{"formula": "CdZnGa4S8", "sg": "#81", "xc": "r2SCAN", "energy above hull [meV/atom]": 7, "cohesive energy [eV/atom]": 3.54, "density [g/cm³]": 3.86}
{"formula": "FrYTe4", "sg": "#125", "xc": "r2SCAN+rVV10", "energy above hull [meV/atom]": 0.0, "density [g/cm³]": 6.05, "formation energy with spin-orbit coupling [eV/atom]": -1.103}
{"formula": "CsNaOs2O8", "sg": "P-3m1", "xc": "r2SCAN", "energy above hull [meV/atom]": 35, "cohesive energy [eV/atom]": 4.73, "density [g/cm³]": 4.33, "formation energy with spin-orbit coupling [eV/atom]": -1.337}
{"formula": "Ba5Ge2Te2", "sg": "#64", "xc": "r2SCAN+rVV10", "energy above hull [meV/atom]": 0.0, "cohesive energy [eV/atom]": 4.04, "density [g/cm³]": 5.26, "formation energy with spin-orbit coupling [eV/atom]": -1.338}
{"formula": "Mg3Ni3PdO8", "sg": "R-3m", "xc": "r2SCAN+U", "energy above hull [meV/atom]": 10, "density [g/cm³]": 5.39}
{"formula": "strontium phosphide", "sg": "#122", "xc": "r2SCAN+rVV10", "energy above hull [meV/atom]": 0.0, "cohesive energy [eV/atom]": 3.86, "density [g/cm³]": 3.59, "measured": "Sr3P2 (phase not stated): density = 2.68 g/cm³"}
{"formula": "Sc2WH6", "sg": "#225", "xc": "r2SCAN", "energy above hull [meV/atom]": 78, "cohesive energy [eV/atom]": 3.79, "density [g/cm³]": 5.92, "formation energy with spin-orbit coupling [eV/atom]": -0.450}
{"formula": "Al2S2ICl", "sg": "Cm", "xc": "r2SCAN+rVV10", "energy above hull [meV/atom]": 46, "cohesive energy [eV/atom]": 3.97, "density [g/cm³]": 2.82, "formation energy with spin-orbit coupling [eV/atom]": -1.233}
{"formula": "fluorite plutonium dioxide", "xc": "r2SCAN+U", "energy above hull [meV/atom]": 0.0, "density [g/cm³]": 11.57, "measured": "density = 11.46 g/cm³ (fcc)"}
{"formula": "GdYV2O8", "sg": "#119", "xc": "r2SCAN", "energy above hull [meV/atom]": 1, "cohesive energy [eV/atom]": 6.62, "density [g/cm³]": 4.87}
{"formula": "BaGeS3", "sg": "#14", "xc": "r2SCAN+rVV10", "energy above hull [meV/atom]": 0.0, "cohesive energy [eV/atom]": 4.45, "density [g/cm³]": 3.84, "measured": "BaGeS3 (orthorhombic): density = 3.83 g/cm³ (calculated from X-ray cell)"}
{"formula": "Cu2Al2SeS3", "sg": "C2", "xc": "r2SCAN", "energy above hull [meV/atom]": 5, "cohesive energy [eV/atom]": 4.21, "density [g/cm³]": 3.87}
{"formula": "Pb4Bi2Po2S5", "sg": "#166", "xc": "r2SCAN+rVV10", "energy above hull [meV/atom]": 2, "cohesive energy [eV/atom]": 3.42, "density [g/cm³]": 8.10, "formation energy with spin-orbit coupling [eV/atom]": -0.398}
{"formula": "Cu2InRuO6", "sg": "#15", "xc": "r2SCAN+U", "energy above hull [meV/atom]": 115, "density [g/cm³]": 6.14}
{"formula": "C6H2N3O7Tl", "sg": "P21/c", "xc": "r2SCAN+rVV10", "energy above hull [meV/atom]": 659, "cohesive energy [eV/atom]": 4.83, "density [g/cm³]": 3.28, "formation energy with spin-orbit coupling [eV/atom]": -0.212}
{"formula": "K2PbCd2Te4", "sg": "#12", "xc": "r2SCAN+rVV10", "energy above hull [meV/atom]": 6, "cohesive energy [eV/atom]": 2.75, "density [g/cm³]": 5.41, "formation energy with spin-orbit coupling [eV/atom]": -0.763}
{"formula": "Sr2CeS4", "sg": "#55", "xc": "r2SCAN+rVV10", "energy above hull [meV/atom]": 22, "cohesive energy [eV/atom]": 5.22, "density [g/cm³]": 3.95}
{"formula": "BaAgPuO5", "sg": "#15", "xc": "r2SCAN+U", "energy above hull [meV/atom]": 98, "density [g/cm³]": 6.72}
{"formula": "Nd2(CO3)3", "sg": "#199", "xc": "r2SCAN", "remark": "4f levels left out", "energy above hull [meV/atom]": 0.0, "density [g/cm³]": 3.76}
{"formula": "KNpI6", "sg": "#12", "xc": "r2SCAN+rVV10", "energy above hull [meV/atom]": 119, "cohesive energy [eV/atom]": 2.85, "density [g/cm³]": 4.73, "formation energy with spin-orbit coupling [eV/atom]": -1.032}
{"formula": "Pb2CoTeO6", "sg": "#2", "xc": "r2SCAN+U", "energy above hull [meV/atom]": 27, "density [g/cm³]": 8.95, "formation energy with spin-orbit coupling [eV/atom]": -1.237, "measured": "Pb2CoTeO6 (cubic, Fm-3m): density = 8.994 g/cm³ (single crystal, X-ray density from cell)"}
{"formula": "Rb2KCaCl5", "sg": "#71", "xc": "r2SCAN+rVV10", "energy above hull [meV/atom]": 74, "cohesive energy [eV/atom]": 3.68, "density [g/cm³]": 2.37}
{"formula": "C7H5Cl5OTi", "sg": "#2", "xc": "r2SCAN+rVV10", "energy above hull [meV/atom]": 150, "cohesive energy [eV/atom]": 4.85, "density [g/cm³]": 1.92}
{"formula": "CaNiAs2O7", "sg": "#14", "xc": "r2SCAN+U", "energy above hull [meV/atom]": 19, "density [g/cm³]": 4.20}
{"formula": "K3PaO4", "sg": "#65", "xc": "r2SCAN", "energy above hull [meV/atom]": 27, "cohesive energy [eV/atom]": 5.20, "density [g/cm³]": 4.71, "formation energy with spin-orbit coupling [eV/atom]": -2.675}
{"formula": "Fr2SnBi2", "sg": "Ibam", "xc": "r2SCAN+rVV10", "energy above hull [meV/atom]": 2, "density [g/cm³]": 6.48, "formation energy with spin-orbit coupling [eV/atom]": -0.409}
{"formula": "SrCrTi(PO4)3", "sg": "#161", "xc": "r2SCAN+U", "energy above hull [meV/atom]": 2, "density [g/cm³]": 3.35}
{"formula": "Ca3Zr2SnN6", "sg": "#12", "xc": "r2SCAN", "energy above hull [meV/atom]": 48, "cohesive energy [eV/atom]": 5.47, "density [g/cm³]": 5.28, "formation energy with spin-orbit coupling [eV/atom]": -1.330}
{"formula": "LiSr3FeO6", "sg": "#167", "xc": "r2SCAN+U", "energy above hull [meV/atom]": 0.0, "density [g/cm³]": 4.92}
{"formula": "Tl2Ra2Ca3Cu4O12", "sg": "#139", "xc": "r2SCAN+U", "remark": "One compound that might be among its lowest competing phases, Tl7Ra8Ca8Cu12O39 (structure by analogy, space group I4/mmm, with 74 atoms in its primitive cell), went uncalculated, so the energy above the hull may be too low", "energy above hull [meV/atom]": 16}
{"formula": "uranyl selenite", "sg": "#11", "xc": "r2SCAN+rVV10", "energy above hull [meV/atom]": 0.0, "cohesive energy [eV/atom]": 5.51, "density [g/cm³]": 6.36, "formation energy with spin-orbit coupling [eV/atom]": -2.241, "measured": "formation enthalpy = -1522 kJ/mol (298.15 K)"}
{"formula": "high-pressure clinoenstatite (magnesium metasilicate)", "sg": "#15", "xc": "r2SCAN", "energy above hull [meV/atom]": 9, "cohesive energy [eV/atom]": 6.04, "density [g/cm³]": 3.30, "measured": "MgSiO3 (phase not stated): density = 3.192 g/cm³ (298 K, monoclinic crystals)"}